Computed values

According to r²SCAN, Co3CuAl4 in P2/m (+1.2% uniaxial strain along [001]) has a maximum distance from Co to its first-shell neighbors of 2.930 Å and an average lateral strain of -0.240 %.